When La2WO5(O2) in P-1 is calculated with r2SCAN+rVV10, the volume of the unit cell (60 atoms) is 795.0 Å³. When Hg$_{2}$Te$_{2}$SeS$_{3}$ in Cm is calculated with HSE06+D3, the volume of the unit cell is 416.4 Å³ and the number of atoms in the cell is 16.